According to anisotropic Eliashberg theory in PBEsol, BaCd (No. 221) has a superconducting transition temperature from anisotropic Eliashberg theory of 0.2 K.